{"compound": "CaPaMo2O8", "space_group": "I-4", "method": "r2SCAN+U", "⟨V_Bader⟩(Ca) [Å3]": 10.7, "⟨V_Bader⟩(Pa) [Å3]": 14.9, "⟨V_Bader⟩(Mo) [Å3]": 10.9, "⟨V_Bader⟩(O) [Å3]": 12.5}
{"compound": "Hf2Ir2BiSb", "space_group": "P-4m2", "method": "SCAN+rVV10", "m_h* (harmonic average over directions) [mₑ]": 0.181}
{"compound": "SrCaAl4O8", "space_group": "F-43m", "method": "rigid-ion Morse (force field)", "lowest q = 0 optical phonon frequency ν_opt (minus sign if imaginary) [cm⁻¹]": -125.2}
{"compound": "C9H10N4O2S", "space_group": "P-1", "method": "r2SCAN+rVV10", "valence-band hole effective mass at an angle of 11° to c [mₑ]": 1.7, "hole effective mass at 19° from [11−1] [mₑ]": 7.6, "hole effective mass at 10° from [1−10] [mₑ]": 12}
{"compound": "AlAs", "system": "+1% biaxial strain in the (111) plane", "method": "DFT-PBEsol", "calculated E_g (direct) [eV]": 1.693, "experimental value": "unstrained AlAs (F-43m): smallest direct gap 3.0 eV (300 K)"}
{"compound": "Hg3ZnSTeSe2", "space_group": "Amm2", "method": "PET-OMAD-S (machine-learned potential)", "ΔH_f [eV atom⁻¹]": -0.24}
{"compound": "CuInSe2", "space_group": "I-42m", "system": "at 300 K", "method": "r2SCAN+rVV10", "median mean free path of heat-carrying phonons [nm]": 19, "median heat-carrier speed [km s⁻¹]": 1.5, "median phonon lifetime (heat-carrying modes) [ps]": 13}
{"compound": "Sc2Si3", "space_group": "Fdd2", "system": "(100) surface plane, 4.5 Å film", "method": "DFT-HSE06", "DOS within ~0.2 eV of E_F [states/eV per atom]": 0.447}
{"compound": "InTeBr", "space_group": "P2_1/c", "method": "r2SCAN+rVV10", "one-dimensional rms displacement of In atoms at 0 K [Å]": 0.046, "one-dimensional rms displacement of Te atoms at 0 K [Å]": 0.044, "one-dimensional rms displacement of Br atoms at 0 K [Å]": 0.060}
{"compound": "Ta0.8Hf0.2O2.4/4H-SiC heterojunction", "method": "DFT-r2SCAN", "remark": "a learned potential made the glass", "mass density of the insulator [g/cm³]": 7.21, "ε_inf (insulator)": 3.86}
{"compound": "Pb2WO5", "space_group": "C2/m", "method": "DFT-r2SCAN", "11 component of the elastic stiffness tensor in Voigt notation [GPa]": 73.0, "12 component of the elastic stiffness tensor in Voigt notation [GPa]": 32.7, "13 component of the elastic stiffness tensor in Voigt notation [GPa]": 13.2, "22 component of the elastic stiffness tensor in Voigt notation [GPa]": 79.7, "23 component of the elastic stiffness tensor in Voigt notation [GPa]": 10.4, "33 component of the elastic stiffness tensor in Voigt notation [GPa]": 63.0}
{"compound": "HgTe", "space_group": "P3221", "system": "electrons", "method": "r2SCAN + SOC", "remark": "The undoped crystal's own electrons and holes change the coefficient by 10 μV/K or more up to 10¹⁹ per cm³ at 900 K, and the second set's often at heavier doping and lower temperature too. Those values hang on the gap, and on giving electrons and holes the same relaxation time. r2SCAN usually makes a gap too narrow. HSE06 gives these bands a gap of 0.89 eV", "max. power factor/τ (T = 300 K) [×10¹⁰ W/(m K² s)]": 14, "max. power factor/τ (T = 600 K) [×10¹⁰ W/(m K² s)]": 39, "max. power factor/τ (T = 900 K) [×10¹⁰ W/(m K² s)]": 69}